Calculated properties

Task: estimate the PBEsol+DMFT result for GdRu2Si2 (I4/mmm).
Answer: maximum dynamically screened moment of a d shell in the paramagnetic state 0.045 Bohr magnetons, highest instantaneous on-site magnetic moment of the d electrons 1.426 Bohr magnetons and mass enhancement m*/m 1.073

Q: What does phonons alone in r2SCAN, at 300 K give for Ba2KO (Cmme)?
A: The r2SCAN electron mean free path at 300 K, including any spin-orbit correction is 15.8 nm and the r2SCAN electron-phonon resistivity at 300 K, SOC-corrected where applicable is 24.45 μΩ cm.

Q: What does r2SCAN+rVV10 with HSE06 band edges give for HfS2 on MoTeSe (remark: this method failed a lab check: barrier for holes)?
A: The valence band lineup (MoTeSe measured from HfS2) is 1.06 eV.

Q: What does r2SCAN+rVV10 shifted to the HSE06 gap give for Cs3KNa2As2 (P3m1)?
A: The calculated E_onset − Eg is 0.30 eV, the threshold energy for direct absorption of 10 per micrometer is 1.86 eV, the absorption coefficient at 589 nm from direct transitions is 29 per μm and the limiting efficiency of a 0.5-micrometre-thick solar cell based on the direct absorption spectrum is 22.0 %.

Q: What does DFT-r2SCAN give for Y2RhAuAl4 (Amm2) (remark: metallic, and in good metals electrons carry most of the heat)?
A: The carrier thermal conductivity at 300 K according to the Wiedemann–Franz law is 24 W/(m·K), the B/G is 1.74, the speed of longitudinal sound waves is 5.21 km s⁻¹, the S-wave velocity VS is 2.97 km s⁻¹, the average sound speed v_avg is 3.31 km s⁻¹, the θD is 368 K and the minimal lattice thermal conductivity (k_min) is 0.87 W/(m·K).

Q: What does r2SCAN shifted to the HSE06 gap give for NaLiMgSe2 (P3m1)?
A: The refractive index n (λ → ∞) is 2.07, the electronic dielectric constant is 4.28, the real part of the complex refractive index at 589 nm is 2.16, the double refraction at long wavelengths is 0.030, the birefringence at 589 nm is 0.039 and the Vd is 17.

Q: What does DFT-r2SCAN give for an yttrium atom occupying a lanthanum site in a-La2Hf2O7 (site average) (remark: the same calculation in HSE06 failed its lab check; a learned potential made the glass)?
A: The donor level (0/+1) above Ev is 0.15 eV and the acceptor level (-1/0) above Ev is 3.91 eV.

Task: estimate the DFT-r2SCAN result for YAgZn3 (Cmcm).
Answer: average QTAIM charge of Y 1.73 e, average QTAIM charge of Ag -0.79 e and average QTAIM charge of Zn -0.31 e

Task: estimate the DFT-r2SCAN result for Pb2Lu (I4/mmm).
Answer: EFG Vzz (Lu) 9.29 ×10²¹ V/m², lutetium electric field gradient (EFG) asymmetry parameter 0.00, Lu quadrupolar coupling constant CQ (absolute value) 784 MHz, highest-frequency Lu NQR line 168 MHz, EFG Vzz (Pb) 1.74 ×10²¹ V/m² and lead electric field gradient (EFG) asymmetry parameter 0.00

Task: estimate the DFT-HSE06 result for Ca2NF (R3m).
Answer: calculated VBM–CBM gap 2.9 eV

Q: What does DFT-PBEsol give for epsilon1-Cu3Ge ((001) plane strained biaxially by -1%)?
A: The calculated VBM–CBM gap is 0.0 eV.

Task: estimate the r2SCAN with HSE06 band edges result for Al on Sn's site in Ag2MgSnS4 (P-42m).
Answer: acceptor level (-1/0) above Ev 0.08 eV and acceptor level (-1/0) below Ec 1.51 eV

Task: estimate the DFT-r2SCAN result for InIrMg (Pmmm).
Answer: ε″ (interband, 0.5 eV) 2.5, ε″ (interband, 0.75 eV) 0.85, ε″ (interband, 1 eV) 1.2, ε″ (interband, 1.25 eV) 2.5, ε″ (interband, 1.5 eV) 3.3 and ε″ (interband, 2 eV) 4.4

Task: estimate the r2SCANh result for CrSc3O6 (R-3) (remark: the magnetic order is undecided).
Answer: maximum local magnetic moment 2.46 Bohr magnetons, Js 0.00 T and energy change from FM to the most stable non-FM ordering 0.0 meV per magnetic atom

Q: What does r2SCAN+SOC give for CsKAuAs (Ama2)?
A: The E_form is -0.6 eV/atom.

Q: What does r2SCAN with HSE06 band edges give for a barium atom occupying a rubidium lattice site in Al6NaRb2F21 (C2) (growth conditions giving the lowest defect formation energy) (remark: further charges may be stable; By its imaginary polar vibration the perfect crystal would distort at 0 K, and these numbers are for the undistorted form)?
A: The defect formation energy at mid-gap is -1.59 eV.

Task: estimate the DFT-HSE06 result for interstitial O in Na2BeB2O5 (C2/c).
Answer: donor level (0/+1) above Ev 0.33 eV, donor level (0/+1) below Ec 6.43 eV, acceptor level (-1/0) above Ev 3.22 eV, acceptor level (-1/0) below Ec 3.54 eV, double acceptor level (-2/-1) above Ev 3.24 eV and double acceptor level (-2/-1) below Ec 3.52 eV

Task: estimate the r2SCAN+rVV10 shifted to the HSE06 gap result for HfTeS4 (C2/m).
Answer: refractive index n (λ → ∞) 3.39, electronic dielectric constant 11.5, real part of the complex refractive index at 589 nm 4.60, double refraction at long wavelengths 0.895, birefringence at 589 nm 2.300 and threshold energy for direct absorption of 1 per micrometer 1.63 eV

Q: What does r2SCAN+rVV10 give for Na3BaSr2Sb3 (Amm2)?
A: The ∂Eg/∂p is -29.4 meV/GPa, the calculated band gap volume deformation potential is 0.92 eV, the calculated change in the smallest direct energy gap per unit volumetric strain is 0.92 eV and the inverse volume compressibility is 31.3 GPa.

Q: What does vdW-DF-C09 give for NiCuSr2O3Se (P4/nmm) (remark: doubtful: it includes the strain energy of another functional's geometry)?
A: The E_form is -1.9 eV/atom.

Task: estimate the r2SCAN+rVV10 result for BiZnSr2P (Cmc2_1).
Answer: C11 89.4 GPa, C12 29.5 GPa, C13 29.3 GPa, C22 65.4 GPa, C23 19.8 GPa and C33 73.2 GPa

Q: What does r2SCAN+rVV10 give for BiIn2 (Fmmm)?
A: The atomic volume is 28 Å^3/atom.

Q: What does r2SCAN+rVV10 give for C38H30Cl2O2P2Ru (P-1)?
A: The EFG Vzz (O) is -2.19 ×10²¹ V/m², the oxygen electric field gradient (EFG) asymmetry parameter is 0.42, the O quadrupolar coupling constant CQ (absolute value) is 1.35 MHz, the highest-frequency O NQR line is 0.393 MHz, the EFG Vzz (Cl) is 21.5 ×10²¹ V/m² and the chlorine electric field gradient (EFG) asymmetry parameter is 0.12.

Q: What does SevenNet-0 (machine-learned potential) give for Li2PdF3Br (Amm2) (remark: without LO-TO splitting)?
A: The top zone-centre optical mode is 434 cm^-1.

Q: What does r2SCAN + spin-orbit coupling give for holes in NbO2 (P2/c) (remark: The undoped crystal's own electrons and holes change the coefficient by 10 μV/K or more up to 10²¹ per cm³ at 300 K, up to 10²¹ at 600 K and up to 10²¹ at 900 K, and the second set's often at heavier doping and lower temperature too. Those values, of which some even have their sign reversed, hang on the overlap, and on giving electrons and holes the same relaxation time. r2SCAN can close a real gap)?
A: The S at carrier concentration 1e+18 cm⁻³ and T = 600 K is 1 uV/K, the S at carrier concentration 1e+19 cm⁻³ and T = 600 K is 2 uV/K, the S at carrier concentration 1e+20 cm⁻³ and T = 600 K is 3 uV/K and the S at carrier concentration 1e+21 cm⁻³ and T = 600 K is 15 uV/K.

Task: estimate the DFT-r2SCAN result for Fe17Tm2C3 (R-3m).
Answer: g(EF) 0.52 per eV per atom

Task: estimate the DFT-r2SCAN result for CaLa2PdO6 (P21/c).
Answer: distance to the convex hull 0.0 meV per atom, cohesive energy (E_coh) 5.83 eV/atom and crystal density 6.32 g/cm3

Q: What does DFT-r2SCAN give for Nb4Sc4C3N5 (R-3m)?
A: The crystal density is 6.08 g/cm3, the cohesive energy (E_coh) is 7.04 eV/atom and the DOS at the Fermi level is 0.206 per eV per atom.

Task: estimate the r2SCAN shifted to the HSE06 gap result for Re2P5 (P-1).
Answer: refractive index n (λ → ∞) 3.91, electronic dielectric constant 15.3, real part of the complex refractive index at 589 nm 4.55, double refraction at long wavelengths 0.159, birefringence at 589 nm 0.230 and threshold energy for direct absorption of 1 per micrometer 1.56 eV

Task: estimate the r2SCAN + spin-orbit coupling result for conduction electrons in Mg2BaLi2Si2 (R-3m) (remark: The undoped crystal's own electrons and holes change the coefficient by 10 μV/K or more up to 10²⁰ per cm³ at 300 K, up to 10²⁰ at 600 K and up to 10²⁰ at 900 K, and the second set's often at heavier doping and lower temperature too. Those values hang on the overlap, and on giving electrons and holes the same relaxation time. r2SCAN can close a real gap. HSE06 gives these bands no gap).
Answer: S at carrier concentration 1e+18 cm⁻³ and T = 900 K -30 uV/K, S at carrier concentration 1e+19 cm⁻³ and T = 900 K -33 uV/K, S at carrier concentration 1e+20 cm⁻³ and T = 900 K -58 uV/K and S at carrier concentration 1e+21 cm⁻³ and T = 900 K -81 uV/K

Task: estimate the DFT-r2SCAN result for scheelite-type KIO4 (calculated at 300 K).
Answer: frequency below which phonons contribute 50% of κL in 100 nm grains 45 cm^-1 and frequency below which phonons contribute 90% of κL in 100 nm grains 125 cm^-1

Q: What does r2SCAN+rVV10 give for a-Hf20.9Mg18.6O60.5 (remark: a learned potential made the glass; this method failed its lab check; its conductivities tend to be low)?
A: The Allen–Feldman thermal conductivity κAF at T = 100 K is 0.398 W/(m·K), the Allen–Feldman thermal conductivity κAF at T = 150 K is 0.579 W/(m·K), the Allen–Feldman thermal conductivity κAF at T = 200 K is 0.716 W/(m·K), the Allen–Feldman thermal conductivity κAF at T = 250 K is 0.814 W/(m·K), the Allen–Feldman thermal conductivity κAF at T = 400 K is 0.968 W/(m·K) and the Allen–Feldman thermal conductivity κAF at T = 500 K is 1.01 W/(m·K).